At the r2SCAN+rVV10 level, Ba₂AsSe₄ (P2₁/m, no. 11) shows a worst-axis resistivity scaling figure of merit ρ_0 × λ of 448 ×10⁻¹⁶ Ω m².
At the r2SCAN level, La₂Pt₃SnGe₄ (P4̄m2, no. 115) shows a worst-axis resistivity scaling figure of merit ρ_0 × λ of 57.8 ×10⁻¹⁶ Ω m².
At the r2SCAN level, Fe2NiRh (Cmmm) shows a worst-axis resistivity scaling figure of merit ρ_0 × λ of 8.76 ×10⁻¹⁶ Ω m² and a degree of transport spin polarisation of 42 %.
According to r2SCAN, Hf₃NbRh₂ (P4/mmm, no. 123) has a worst-axis resistivity scaling figure of merit ρ_0 × λ of 39.9 ×10⁻¹⁶ Ω m².
According to r2SCAN, Rh₇Ir₅ (Cmmm, no. 65) has a worst-axis resistivity scaling figure of merit ρ_0 × λ of 4.73 ×10⁻¹⁶ Ω m².
At the r2SCAN level, NbNi₂Ir (P4/mmm, no. 123) shows a worst-axis resistivity scaling figure of merit ρ_0 × λ of 28.1 ×10⁻¹⁶ Ω m².
According to r2SCAN, IrIn₃ (P4₂/mnm, no. 136) has a worst-axis resistivity scaling figure of merit ρ_0 × λ of 56.5 ×10⁻¹⁶ Ω m².
According to r2SCAN, TiFeRuGa (I4̄m2, no. 119) has a worst-axis resistivity scaling figure of merit ρ_0 × λ of 173 ×10⁻¹⁶ Ω m².
At the r2SCAN level, Cr₂Co₅Ir (Amm2, no. 38) shows a worst-axis resistivity scaling figure of merit ρ_0 × λ of 15.3 ×10⁻¹⁶ Ω m² and a degree of transport spin polarisation of -8 %.
According to r2SCAN, Pt₃Cu₂Zn₄ (C2/m, no. 12) has a worst-axis resistivity scaling figure of merit ρ_0 × λ of 14.1 ×10⁻¹⁶ Ω m².
According to r2SCAN, MgZrZnIn (Pmmm, no. 47) has a worst-axis resistivity scaling figure of merit ρ_0 × λ of 18.7 ×10⁻¹⁶ Ω m².
At the r2SCAN level, Li₄NiCuGa₂ (P4̄m2, no. 115) shows a worst-axis resistivity scaling figure of merit ρ_0 × λ of 10.3 ×10⁻¹⁶ Ω m².
At the r2SCAN level, YNb2Fe9 (R-3m) shows a worst-axis resistivity scaling figure of merit ρ_0 × λ of 30.3 ×10⁻¹⁶ Ω m² and a degree of transport spin polarisation of 20 %.